{"compound": "Ga2MnV", "space_group": "F-43m, No. 216", "method": "DFT-PBEsol", "remark": "without LO-TO splitting", "ω_max(Γ) [1/cm]": 264}
{"compound": "Fe5Ni2Pt", "space_group": "I4/mmm, No. 139", "method": "PET-OMat-S (machine-learned potential)", "remark": "without LO-TO splitting", "ω_max(Γ) [1/cm]": 274}